{"compound": "VAu2", "space_group": "Cmcm", "method": "r2SCAN+rVV10", "cohesive energy [eV per atom]": 4.35}
{"compound": "amorphous Hf0.7Nb0.3O1.56N0.39 on GaN", "method": "r2SCAN with hybrid band edges", "remark": "a learned potential made the glass", "hole barrier [eV]": 0.173}